DFT-r2SCAN run on calcium titanium silicate (CaTiSiO5) (No. 15) finished: conventional cell volume (Z = 4) = 368.2 Å³
RPBE run on Ti4O7 (P-1) finished: volume of the conventional unit cell = 242.9 Å³, number of atoms in the cell = 22, volume per atom = 11.04 Å³